## NaZnF3 (Pnma), electrons
r2SCAN + SOC results
highest power factor normalised by the relaxation time at room temperature: 3.0 ×10¹⁰ W/(m K² s)
highest power factor normalised by the relaxation time at 600 K: 8.3 ×10¹⁰ W/(m K² s)
highest power factor normalised by the relaxation time at 900 K: 15 ×10¹⁰ W/(m K² s)

## AlAgSrF₆ (P3̄1c, No. 163), hole carriers
HSE06 + SOC results
remark: The holes are so heavy that they may hop rather than move in bands, which the calculation assumes
highest power factor normalised by the relaxation time at room temperature: 1.7 ×10¹⁰ W/(m K² s)
highest power factor normalised by the relaxation time at 600 K: 1.4 ×10¹⁰ W/(m K² s)
highest power factor normalised by the relaxation time at 900 K: 1.1 ×10¹⁰ W/(m K² s)

## CaAlB3O7 (Cmme), holes
r2SCAN + SOC results
highest power factor normalised by the relaxation time at room temperature: 27 ×10¹⁰ W/(m K² s)
highest power factor normalised by the relaxation time at 600 K: 39 ×10¹⁰ W/(m K² s)
highest power factor normalised by the relaxation time at 900 K: 41 ×10¹⁰ W/(m K² s)

## CaAu₂S₄O₁₆ (C2/m, No. 12), electron transport
r2SCAN + SOC results
remark: The electrons are so heavy that they may hop rather than move in bands, which the calculation assumes
highest power factor normalised by the relaxation time at room temperature: 3.1 ×10¹⁰ W/(m K² s)
highest power factor normalised by the relaxation time at 600 K: 3.4 ×10¹⁰ W/(m K² s)
highest power factor normalised by the relaxation time at 900 K: 3.6 ×10¹⁰ W/(m K² s)

## YCd₄O₁₀B₃ (Cm, No. 8), electron transport
r2SCAN + SOC results
highest power factor normalised by the relaxation time at room temperature: 2.6 ×10¹⁰ W/(m K² s)
highest power factor normalised by the relaxation time at 600 K: 7.3 ×10¹⁰ W/(m K² s)
highest power factor normalised by the relaxation time at 900 K: 13 ×10¹⁰ W/(m K² s)

## ZnCa₂N₂ (I4/mmm, No. 139), hole carriers
HSE06 + SOC results
highest power factor normalised by the relaxation time at room temperature: 12 ×10¹⁰ W/(m K² s)
highest power factor normalised by the relaxation time at 600 K: 31 ×10¹⁰ W/(m K² s)
highest power factor normalised by the relaxation time at 900 K: 48 ×10¹⁰ W/(m K² s)

## Cu₂BaF₈ (C2, No. 5), hole carriers
r2SCAN + SOC results
remark: The undoped crystal's own electrons and holes change the coefficient by 10 μV/K or more up to 10¹⁹ per cm³ at 900 K, and the second set's often at heavier doping and lower temperature too. Those values hang on the gap, and on giving electrons and holes the same relaxation time. r2SCAN usually makes a gap too narrow. HSE06 gives these bands a gap of 3.42 eV; The holes are so heavy that they may hop rather than move in bands, which the calculation assumes
highest power factor normalised by the relaxation time at room temperature: 13 ×10¹⁰ W/(m K² s)
highest power factor normalised by the relaxation time at 600 K: 16 ×10¹⁰ W/(m K² s)
highest power factor normalised by the relaxation time at 900 K: 15 ×10¹⁰ W/(m K² s)

## ordered Sn₀.₇₅Ge₀.₂₅O₂ (Immm, No. 71), hole carriers
r2SCAN + SOC results
highest power factor normalised by the relaxation time at room temperature: 4.8 ×10¹⁰ W/(m K² s)
highest power factor normalised by the relaxation time at 600 K: 13 ×10¹⁰ W/(m K² s)
highest power factor normalised by the relaxation time at 900 K: 23 ×10¹⁰ W/(m K² s)

## ordered AlAs₀.₅P₀.₅ (I4̄2d, No. 122), hole carriers
HSE06 + SOC results
highest power factor normalised by the relaxation time at room temperature: 14 ×10¹⁰ W/(m K² s)
highest power factor normalised by the relaxation time at 600 K: 48 ×10¹⁰ W/(m K² s)
highest power factor normalised by the relaxation time at 900 K: 88 ×10¹⁰ W/(m K² s)

## GaZnCuSe₃ (Cm, No. 8), hole carriers
r2SCAN + SOC results
remark: The undoped crystal's own electrons and holes change the coefficient by 10 μV/K or more up to 10¹⁸ per cm³ at 600 K and up to 10¹⁹ at 900 K, and the second set's often at heavier doping and lower temperature too. Those values, of which some even have their sign reversed, hang on the gap, and on giving electrons and holes the same relaxation time. r2SCAN usually makes a gap too narrow. HSE06 gives these bands a gap of 1.17 eV
highest power factor normalised by the relaxation time at room temperature: 12 ×10¹⁰ W/(m K² s)
highest power factor normalised by the relaxation time at 600 K: 22 ×10¹⁰ W/(m K² s)
highest power factor normalised by the relaxation time at 900 K: 31 ×10¹⁰ W/(m K² s)

## HP-bismuth(III) oxide, hole carriers
HSE06 + SOC results
highest power factor normalised by the relaxation time at room temperature: 11 ×10¹⁰ W/(m K² s)
highest power factor normalised by the relaxation time at 600 K: 21 ×10¹⁰ W/(m K² s)
highest power factor normalised by the relaxation time at 900 K: 27 ×10¹⁰ W/(m K² s)

## IrBaNaH₆ (F4̄3m, No. 216), hole carriers
HSE06 + SOC results
remark: The holes are so heavy that they may hop rather than move in bands, which the calculation assumes
highest power factor normalised by the relaxation time at room temperature: 3.6 ×10¹⁰ W/(m K² s)
highest power factor normalised by the relaxation time at 600 K: 2.1 ×10¹⁰ W/(m K² s)
highest power factor normalised by the relaxation time at 900 K: 1.5 ×10¹⁰ W/(m K² s)

## delafossite AgInO2 (R-3m), holes
r2SCAN + SOC results
remark: The undoped crystal's own electrons and holes change the coefficient by 10 μV/K or more up to 10¹⁸ per cm³ at 600 K and up to 10¹⁹ at 900 K, and the second set's often at heavier doping and lower temperature too. Those values, of which some even have their sign reversed, hang on the gap, and on giving electrons and holes the same relaxation time. r2SCAN usually makes a gap too narrow. HSE06 gives these bands a gap of 1.61 eV
highest power factor normalised by the relaxation time at room temperature: 46 ×10¹⁰ W/(m K² s)
highest power factor normalised by the relaxation time at 600 K: 79 ×10¹⁰ W/(m K² s)
highest power factor normalised by the relaxation time at 900 K: 98 ×10¹⁰ W/(m K² s)

## tantala (Pmma, No. 51), electron transport
r2SCAN + SOC results
highest power factor normalised by the relaxation time at room temperature: 7.8 ×10¹⁰ W/(m K² s)
highest power factor normalised by the relaxation time at 600 K: 24 ×10¹⁰ W/(m K² s)
highest power factor normalised by the relaxation time at 900 K: 44 ×10¹⁰ W/(m K² s)

## BaSc2(SeO3)4 (P-1), holes
HSE06 + SOC results
highest power factor normalised by the relaxation time at room temperature: 7.6 ×10¹⁰ W/(m K² s)
highest power factor normalised by the relaxation time at 600 K: 13 ×10¹⁰ W/(m K² s)
highest power factor normalised by the relaxation time at 900 K: 14 ×10¹⁰ W/(m K² s)

## C6H4N10S2Zn (C2/c), electrons
HSE06 + SOC results
highest power factor normalised by the relaxation time at room temperature: 4.0 ×10¹⁰ W/(m K² s)
highest power factor normalised by the relaxation time at 600 K: 5.6 ×10¹⁰ W/(m K² s)
highest power factor normalised by the relaxation time at 900 K: 5.0 ×10¹⁰ W/(m K² s)

## AgLaCaF₆ (P3, No. 143), hole carriers
HSE06 + SOC results
remark: The holes are so heavy that they may hop rather than move in bands, which the calculation assumes
highest power factor normalised by the relaxation time at room temperature: 3.8 ×10¹⁰ W/(m K² s)
highest power factor normalised by the relaxation time at 600 K: 3.0 ×10¹⁰ W/(m K² s)
highest power factor normalised by the relaxation time at 900 K: 2.5 ×10¹⁰ W/(m K² s)

## BiGaCo₂Nb₂ (I4̄2d, No. 122), hole carriers
r2SCAN + SOC results
remark: The undoped crystal's own electrons and holes change the coefficient by 10 μV/K or more up to 10¹⁹ per cm³ at 900 K, and the second set's often at heavier doping and lower temperature too. Those values hang on the gap, and on giving electrons and holes the same relaxation time. HSE06 gives these bands a gap of 1.25 eV
highest power factor normalised by the relaxation time at room temperature: 35 ×10¹⁰ W/(m K² s)
highest power factor normalised by the relaxation time at 600 K: 61 ×10¹⁰ W/(m K² s)
highest power factor normalised by the relaxation time at 900 K: 67 ×10¹⁰ W/(m K² s)

## delta′-strontium metasilicate (P2₁/c, No. 14), hole carriers
r2SCAN + SOC results
remark: The holes are so heavy that they may hop rather than move in bands, which the calculation assumes
highest power factor normalised by the relaxation time at room temperature: 7.1 ×10¹⁰ W/(m K² s)
highest power factor normalised by the relaxation time at 600 K: 6.7 ×10¹⁰ W/(m K² s)
highest power factor normalised by the relaxation time at 900 K: 6.1 ×10¹⁰ W/(m K² s)

## SnZnCu₂Se₃S (P1, No. 1), hole carriers
r2SCAN + SOC results
remark: The undoped crystal's own electrons and holes change the coefficient by 10 μV/K or more up to 10¹⁸ per cm³ at 300 K, up to 10¹⁹ at 600 K and up to 10²⁰ at 900 K, and the second set's often at heavier doping and lower temperature too. Those values, of which some even have their sign reversed, hang on the gap, and on giving electrons and holes the same relaxation time. r2SCAN usually makes a gap too narrow. HSE06 gives these bands a gap of 0.86 eV
maximum PF/τ at room temperature with a Seebeck coefficient of at least 100 μV/K in magnitude: 15 ×10¹⁰ W/(m K² s)

## 3R-zirconium dichloride, hole carriers
HSE06 + SOC results
highest power factor normalised by the relaxation time at room temperature: 15 ×10¹⁰ W/(m K² s)
highest power factor normalised by the relaxation time at 600 K: 32 ×10¹⁰ W/(m K² s)
highest power factor normalised by the relaxation time at 900 K: 47 ×10¹⁰ W/(m K² s)

## MoTeO₆ (R3̄, No. 148), electron transport
HSE06 + SOC results
highest power factor normalised by the relaxation time at room temperature: 10 ×10¹⁰ W/(m K² s)
highest power factor normalised by the relaxation time at 600 K: 28 ×10¹⁰ W/(m K² s)
highest power factor normalised by the relaxation time at 900 K: 47 ×10¹⁰ W/(m K² s)

## Pt₄Zr₃Sb₄ (I4̄2m, No. 121), hole carriers
HSE06 + SOC results
highest power factor normalised by the relaxation time at room temperature: 14 ×10¹⁰ W/(m K² s)
highest power factor normalised by the relaxation time at 600 K: 34 ×10¹⁰ W/(m K² s)
highest power factor normalised by the relaxation time at 900 K: 48 ×10¹⁰ W/(m K² s)

## lithium arsenide (P6₃/mmc, No. 194), electron transport
r2SCAN + SOC results
remark: The undoped crystal's own electrons and holes change the coefficient by 10 μV/K or more up to 10¹⁸ per cm³ at 900 K, and the second set's often at heavier doping and lower temperature too. Those values hang on the gap, and on giving electrons and holes the same relaxation time. r2SCAN usually makes a gap too narrow. HSE06 gives these bands a gap of 1.08 eV
highest power factor normalised by the relaxation time at room temperature: 4.7 ×10¹⁰ W/(m K² s)
highest power factor normalised by the relaxation time at 600 K: 13 ×10¹⁰ W/(m K² s)
highest power factor normalised by the relaxation time at 900 K: 23 ×10¹⁰ W/(m K² s)